Q: What does r²SCAN+rVV10 give for α-SnTe?
A: The density is 6.40 g/cm3, the decomposition energy (negative if stable) is -40 meV/atom and the cohesive energy is 3.27 eV/atom.
Experiment gives SnTe (Fm-3m) a density of 6.445 g/cm³ (single crystal, 300 K) and a cohesive energy of 568 kJ/mol, or 2.94 eV per atom (heats of formation).

Q: What does DFT-r2SCAN give for NbFe2Si in Fm-3m, no. 225?
A: The density is 7.896 g/cm3, the nearest-neighbor distance averaged over all atoms is 2.514 Å, the lattice parameter along the a axis is 5.806 Å and the mean bond length between the Fe site and its 8 nearest neighbours is 2.514 Å.

Q: What does r²SCAN+rVV10 give for BeNiHfS4 in Pnma, no. 62?
A: The density is 5.04 g/cm3, the decomposition energy (negative if stable) is 93 meV/atom and the cohesive energy is 5.15 eV/atom.

Q: What does DFT-r2SCAN give for Si3N4 in Imma?
A: The density is 4.01 g/cm3, the decomposition energy (negative if stable) is 209 meV/atom and the cohesive energy is 5.81 eV/atom.
Measurements on Si3N4 (P63/m) find a density of 3.2 g/cm³ (ceramic, hot-pressed, >95% Si3N4). Measurements on Si3N4 (α, P31c) find a cohesive energy of 3993.2 kJ/mol.

Q: What does DFT-r2SCAN give for ErZnAsO in P4/nmm?
A: The density is 8.01 g/cm3 and the decomposition energy (negative if stable) is -15 meV/atom.

Task: estimate the r²SCAN+U result for CuMn14S14At in I-4, no. 82.
Answer: density 3.65 g/cm3

Task: estimate the r²SCAN+rVV10 result for Tl4RaSe7 in Cmm2 (no spin).
Answer: density 7.24 g/cm3 and cohesive energy 3.06 eV/atom

Q: What does DFT-PBEsol give for HfRh3B in Pm-3m?
A: The density is 12.19 g/cm3, the decomposition energy (negative if stable) is 48 meV/atom and the electronic DOS g(E_F) is 0.02 per eV per atom.

Q: What does r²SCAN+rVV10 give for BiSn3Te4 in R-3m (remark: elastically unstable)?
A: The density is 7.01 g/cm3.

Q: What does DFT-r2SCAN give for HfWTc2 in Fm-3m, no. 225?
A: The density is 14.51 g/cm3, the decomposition energy (negative if stable) is -48 meV/atom, the cohesive energy is 7.09 eV/atom and the electronic DOS g(E_F) is 0.26 per eV per atom.

Task: estimate the r²SCAN+U result for ludwigite Ni5SnO4(BO3)2.
Answer: density 5.63 g/cm3 and decomposition energy (negative if stable) -23 meV/atom

Task: estimate the optB86b-vdW result for HfSe3 in P21/m, no. 11.
Answer: density 7.37 g/cm3, decomposition energy (negative if stable) -25 meV/atom and electronic DOS g(E_F) 0.09 per eV per atom

Q: What does r²SCAN+rVV10 give for a-GeSbS (atomic ratio Ge:Sb:S = 32:33:35) (remark: a learned potential made the glass)?
A: The density is 4.58 g/cm3.

Task: estimate the r²SCAN+rVV10 result for amorphous Hf31Si25Al22Y22 oxide (remark: a learned potential made the glass).
Answer: density 5.602 g/cm3, Young's modulus 106.709 GPa, mean number of nearest neighbours around a cation 5.465, bond length averaged over all bonds 2.022 Å and formation energy per atom -3.464 eV/atom

Q: What does DFT-r2SCAN give for TaZn in R-3m, no. 166?
A: The density is 13.19 g/cm3, the decomposition energy (negative if stable) is 23 meV/atom, the cohesive energy is 4.84 eV/atom and the electronic DOS g(E_F) is 0.43 per eV per atom.

Q: What does DFT-r2SCAN give for HfZr3C2 in P-3m1?
A: The density is 7.69 g/cm3, the decomposition energy (negative if stable) is 54 meV/atom, the cohesive energy is 7.15 eV/atom and the electronic DOS g(E_F) is 0.55 per eV per atom.

Task: estimate the r²SCAN+rVV10 result for amorphous La40Sr35Zr17Hf8 oxide (remark: a learned potential made the glass).
Answer: density 5.69 g/cm3

Task: estimate the r²SCAN+rVV10 result for CuPd2F11 in Ibam, no. 72 (remark: elastically unstable).
Answer: density 3.85 g/cm3

Q: What does r²SCAN+rVV10 give for RuVO5 in Pbcm?
A: The density is 5.35 g/cm3, the decomposition energy (negative if stable) is 14 meV/atom and the cohesive energy is 5.47 eV/atom.

Q: What does DFT-PBEsol give for RaAu2F6 in Immm?
A: The density is 7.533 g/cm3, the nearest-neighbor distance averaged over all atoms is 2.122 Å, the lattice parameter along the a axis is 4.444 Å, the lattice parameter b is 5.388 Å, the c is 13.51 Å and the average F-site bond length (first coordination sphere) is 2.114 Å.

Q: What does DFT-r2SCAN give for YPdPb in P-62m, no. 189?
A: The density is 9.83 g/cm3, the decomposition energy (negative if stable) is -63 meV/atom, the cohesive energy is 4.49 eV/atom and the electronic DOS g(E_F) is 0.37 per eV per atom.

Task: estimate the r²SCAN+U result for Y4FeTaO10 in Pm.
Answer: density 5.96 g/cm3 and decomposition energy (negative if stable) 44 meV/atom

Task: estimate the r²SCAN+rVV10 result for HgGa4Sb4Te in R3m, no. 160.
Answer: density 6.15 g/cm3, decomposition energy (negative if stable) 15 meV/atom and cohesive energy 2.85 eV/atom

Task: estimate the r²SCAN+rVV10 result for KBa2Ag3Te6 in Pmmn.
Answer: density 6.34 g/cm3, decomposition energy (negative if stable) -15 meV/atom, cohesive energy 3.45 eV/atom and electronic DOS g(E_F) 0.09 per eV per atom

Task: estimate the DFT-r2SCAN result for TlAgS in Pnma, no. 62.
Answer: density 7.84 g/cm3, decomposition energy (negative if stable) 12 meV/atom and cohesive energy 2.92 eV/atom

Task: estimate the DFT-r2SCAN result for La2MnAlSi2 in P-3m1.
Answer: density 4.94 g/cm3, decomposition energy (negative if stable) 67 meV/atom, cohesive energy 4.62 eV/atom and electronic DOS g(E_F) 0.39 per eV per atom

Q: What does r²SCAN+rVV10 give for a-GeSbTeSe (atomic ratio Ge:Sb:Te:Se = 32:26:28:14) (remark: a learned potential made the glass)?
A: The density is 5.54 g/cm3.

Q: What does r²SCAN+U give for Fe5AlMo2O12 in R3?
A: The density is 5.49 g/cm3 and the decomposition energy (negative if stable) is 69 meV/atom.

Task: estimate the DFT-r2SCAN result for ordered Mo0.75W0.25N2 in P-6m2, no. 187.
Answer: density 8.532 g/cm3, nearest-neighbor distance averaged over all atoms 1.627 Å, lattice parameter along the a axis 5.815 Å, c 3.879 Å, average distance from Mo to its 6 nearest neighbors 2.091 Å and average distance from W to its 6 nearest neighbors 2.077 Å

Q: What does DFT-r2SCAN give for La5RuTe4 in C2/m, no. 12?
A: The density is 6.52 g/cm3, the decomposition energy (negative if stable) is 17 meV/atom, the cohesive energy is 5.03 eV/atom and the electronic DOS g(E_F) is 0.79 per eV per atom.

Q: What does r²SCAN+rVV10 give for amorphous Ge22Sb22Se34Te22 (remark: a learned potential made the glass)?
A: The density is 5.23 g/cm3.

Q: What does DFT-r2SCAN give for Hf8Ga4N in P4/mmm, no. 123?
A: The density is 12.05 g/cm3, the decomposition energy (negative if stable) is 189 meV/atom, the cohesive energy is 5.72 eV/atom and the electronic DOS g(E_F) is 0.44 per eV per atom.